Computed values

formula, method, remark, dens. [g/cm3], Young's modulus (Y) [GPa], average atomic coordination, avg. bond length [Å], formation energy relative to the pure elements [eV atom⁻¹]
a-GeTeSe (atomic ratio Ge:Te:Se = 25:30:45), r²SCAN+rVV10, a learned potential made the glass, 4.644, 16.204, 2.510, 2.485, -0.095